Computed values

Task: estimate the PET-OMat-S (machine-learned potential) result for BaYAuTe₃ (Cmcm).
Answer: volume of the conventional unit cell 786.4 Å³ and number of atoms in the cell 24

Q: What does DFT (r2SCAN) give for Lu₃InZr₂F₂₀ (P1)?
A: The unit cell volume (26 atoms) is 451.1 Å³ and the volume per atom is 17.35 Å³.

Q: What does GFN1-xTB (tight binding) give for In4BP3As2 (R3m)?
A: The volume of the unit cell (hexagonal axes) is 728.2 Å³ and the number of atoms in the cell is 30.

Task: estimate the DFT (r2SCAN) result for HfGeTe (P4/nmm).
Answer: volume of the conventional unit cell 142.5 Å³ and number of atoms in the cell 6

Task: estimate the DFT-PBEsol result for CdZnTe2 (R3m).
Answer: unit cell volume (hexagonal axes, 12 atoms) 369.0 Å³

Task: estimate the SG4 result for Y2NiGa (P4/mmm).
Answer: volume of the unit cell (Z = 1) 81.57 Å³

Q: What does DFT (LDA) give for Ti₂Ta₃ (R-3m)?
A: The volume of the unit cell (hexagonal axes, 15 atoms) is 250.5 Å³.

Task: estimate the DFT (r2SCAN) result for Cs2LiIrH6 (Fm-3m).
Answer: cell volume 630.4 Å³ and number of formula units Z 4